With r2SCAN+rVV10, we obtain for Ra4Pd (P2/m, No. 10) a volume of the conventional unit cell of 289.3 Å³ and a number of atoms in the cell of 5.
Calculations on Hf5Al (Cmmm, No. 65) with GGA-PBEsol yield a volume of the conventional unit cell of 244.6 Å³, a number of formula units Z of 2 and a volume per atom of 20.38 Å³.
With PW91, we obtain for In2PAs (P-4m2, No. 115) a volume of the conventional unit cell of 111.3 Å³, a number of atoms in the cell of 4 and a volume per atom of 27.82 Å³.
With r2SCAN+rVV10, we obtain for BaMg5Bi4 (P-3m1, No. 164) a volume of the conventional unit cell (Z = 1) of 306.5 Å³.